r²SCAN50 predicts that cubic Br₆CrCs₂In [Fm-3m, no. 225] (remark: not the ground state) has a M_tot of 3.0 μB per formula unit.
r²SCAN gives orthorhombic CGaV₃ [Cmcm, no. 63] a M_tot of 0.00 μB per formula unit.